Calculated properties

Formula; Space group; System; Method; Remark; Highest-frequency Γ mode without LO–TO splitting [cm^-1]
SrTe2O6; P312; -; DFT-r2SCAN; "has imaginary modes; without LO-TO splitting"; 663
GaAlS2Se; Cm; (100)-plane biaxial strain: +1%; HSE12; without LO-TO splitting; 503
SrLaSi4N7; P63mc; -; DFT-r2SCAN; "has imaginary modes; without LO-TO splitting"; 1074
YSc(BO3)2; R-3; -; DFT-r2SCAN; without LO-TO splitting; 1241
AgIn2; Fm-3m; -; BEEF-vdW; without LO-TO splitting; 110
Cu2CdSiS2Te2; Fmm2; -; DFT-PBEsol; without LO-TO splitting; 426
HfZrO4; I-4m2; (001)-plane biaxial strain: +1.5%; DFT-r2SCAN; without LO-TO splitting; 608
ScRhCuZn; F-43m; -; PET-OMAD-S (machine-learned potential); without LO-TO splitting; 252
BaZn2O3; Immm; -; DFT-r2SCAN; without LO-TO splitting; 552
K2NiF4-type Ca2SiO4; -; -; DFT-HSE06; without LO-TO splitting; 741
InHgBi2P2; Pm; on the lattice of InHgBi2As2; DFT-r2SCAN; without LO-TO splitting; 218
AgIn4AlTe8; P-42m; -; PET-OMAD-S (machine-learned potential); without LO-TO splitting; 309